DFT results

compound; symmetry; functional; result
TiNb3C3; R3m; DFT-r2SCAN; "unit cell volume (hexagonal axes) 257.9 Å³; number of formula units Z 3"
Rb2HfCl6; R-3; DFT-r2SCAN; "unit cell volume (hexagonal axes) 793.8 Å³; number of atoms in the cell 27; volume per atom 29.40 Å³"
Mn3AlB4; Pmmm; DFT (LDA); unit cell volume (8 atoms) 64.50 Å³
Tl2NaSmCl6; Fm-3m; PET-OMat-S (machine-learned potential); "unit cell volume 1269 Å³; number of formula units Z 4"